Calculated properties

- Zr3AlC2 MAX phase (P63/mmc): DFT (r2SCAN) magnetic moment 0.00 μB per formula unit
- KRbMn2F6 (Fm-3m): PBEsol+U (remark: not the ground state) magnetic moment 10.0 μB per formula unit